DFT results

ordered Sr<sub>0.5</sub>Ca<sub>2.5</sub>P<sub>2</sub> (space group P-3m1)
functional: LAK
cell volume V: 278.1 Å³
number of atoms in the cell: 10
volume per atom: 27.81 Å³

CdMg5Se6 (space group P3m1)
functional: PBEsol
cell volume V: 318.0 Å³
number of formula units Z: 1
volume per atom: 26.50 Å³

V<sub>2</sub>CrRh (space group P4/mmm)
functional: r2SCAN
cell volume V: 52.56 Å³
number of formula units Z: 1
volume per atom: 13.14 Å³

PtGeS (space group Pca2<sub>1</sub>)
functional: r2SCAN
cell volume V (Z = 4): 205.3 Å³
volume per atom: 17.11 Å³

Ba<sub>6</sub>PSe<sub>2</sub>Br<sub>3</sub> (space group C2/m)
functional: r²SCAN+rVV10
cell volume V (Z = 2): 858.0 Å³

BaSi<sub>7</sub>P<sub>10</sub> (space group P1)
functional: r²SCAN+rVV10
cell volume V: 367.4 Å³
number of formula units Z: 1

monoclinic Cu<sub>2</sub>GeS<sub>3</sub>
functional: r²SCAN-L
cell volume V (24 atoms): 444.7 Å³

CdBrF (space group Pnma)
functional: r²SCAN+D3
cell volume V (Z = 4): 260.3 Å³
volume per atom: 21.69 Å³